crystal	space group	method	result
MgGeO3 ilmenite	-	r²SCAN	unit cell volume (hexagonal axes, 30 atoms) 290.9 Å³; volume per atom 9.696 Å³
LaBr2	R3m, No. 160	r2SCAN+D4	unit cell volume (hexagonal axes) 307.4 Å³; number of formula units Z 3; volume per atom 34.16 Å³
Ba2AlBiO6	Fm-3m	SevenNet-0 (machine-learned potential)	unit cell volume 563.5 Å³; number of formula units Z 4; volume per atom 14.09 Å³
CdIn2GeAs4	I-42m, No. 121	r²SCAN	unit cell volume 429.7 Å³; number of formula units Z 2; volume per atom 26.86 Å³
KNO3	I4cm	GGA-PBE	unit cell volume (20 atoms) 305.8 Å³; volume per atom 15.29 Å³
Hf2TiRu3Fe3Sn3	Imm2, No. 44	r²SCAN	unit cell volume (Z = 2) 365.8 Å³
MoSiAs	P4/nmm, No. 129	GGA-PBE	unit cell volume 93.43 Å³; number of atoms in the cell 6; volume per atom 15.57 Å³
Nb2Co2InSb	I-42d	r²SCAN	unit cell volume (24 atoms) 416.2 Å³
NaSbO3	Cmcm	r²SCAN	unit cell volume (40 atoms) 456.3 Å³
Zr2AgGa	P4/mmm, No. 123	r2SCAN+SOC	unit cell volume (4 atoms) 76.40 Å³
Sc2SbTe	R3m, No. 160	mBEEF	unit cell volume (hexagonal axes) 307.8 Å³; number of atoms in the cell 12
ScPd6Ge2	P-62m, No. 189	r2SCAN+rVV10	unit cell volume 137.0 Å³; number of formula units Z 1
K4O(SO4)	I-4, No. 82	r²SCAN	unit cell volume 391.4 Å³; number of formula units Z 2
LuOF	I41md, No. 109	r²SCAN	unit cell volume 196.2 Å³; number of formula units Z 4
Hf2ZrGa3Al6	Fmmm, No. 69	HSE	unit cell volume 829.6 Å³; number of atoms in the cell 48
Bi2TaSe3	P3m1	PBE+D3(BJ)	unit cell volume (Z = 2) 296.6 Å³
In5P2As3	R3m, No. 160	GFN1-xTB (tight binding)	unit cell volume (hexagonal axes, 30 atoms) 822.7 Å³; volume per atom 27.42 Å³
Cd4Mg3S2Se5	R3m	GGA-PBEsol	unit cell volume (hexagonal axes, Z = 3) 869.4 Å³
SrAl2S4	Cccm, No. 66	r²SCAN	unit cell volume 663.3 Å³; number of formula units Z 4; volume per atom 23.69 Å³
chalcanthite (CuSO4·5H2O)	-	vdW-DF3-opt2	unit cell volume (Z = 2) 357.4 Å³; volume per atom 8.510 Å³
TaZr2S2Se4	P3m1	rev-vdW-DF2	unit cell volume 211.9 Å³; number of atoms in the cell 9
Sn3Si2	Imm2, No. 44	GFN1-xTB (tight binding)	unit cell volume 570.0 Å³; number of formula units Z 4; volume per atom 28.50 Å³
GeSnO	P3m1	rVV10	unit cell volume 60.02 Å³; number of atoms in the cell 3; volume per atom 20.01 Å³
Cd3ZnSe4	P-43m, No. 215	SevenNet-0 (machine-learned potential)	unit cell volume (8 atoms) 226.3 Å³; volume per atom 28.29 Å³
Ni4AuCuSn2	Amm2, No. 38	GGA-PBEsol	unit cell volume 217.5 Å³; number of atoms in the cell 16
LiZrCu4	F-43m, No. 216	GGA-PBEsol	unit cell volume (24 atoms) 325.1 Å³
LiMg7Sn3VO16	P2, No. 3	r²SCAN	unit cell volume 314.2 Å³; number of atoms in the cell 28
Y2Pt6B	Fm-3m, No. 225	vdW-DF2	unit cell volume 653.6 Å³; number of atoms in the cell 36
KZnInSe3	Cmcm, No. 63	r²SCAN	unit cell volume (Z = 4) 639.8 Å³
ZrVSe4	Pc, No. 7	LDA	unit cell volume (12 atoms) 249.3 Å³; volume per atom 20.78 Å³
KCaTi2O6	P4/mmm	GGA-PBEsol	unit cell volume 116.6 Å³; number of atoms in the cell 10
Na3Sr3AsSb2	P-62m, No. 189	r²SCAN	unit cell volume (9 atoms) 274.0 Å³